Simulation summary

crystal  space group  functional  magnetization [T]  spin polarisation at the Fermi level [%]
La4 Pd1 Sn3  Pmm2, no. 25  r²SCAN  0.004  5